Calculated properties

- 2H-SiC, started as wurtzite: DFT (r2SCAN) energy relative to the P63mc (form 1) structure 4.08 meV/atom